First-principles data

- Ni3Pt2Cu (C2/m): r²SCAN DOS at EF with SOC 1.03 per eV per atom, cohesive energy with SOC 4.72 eV/atom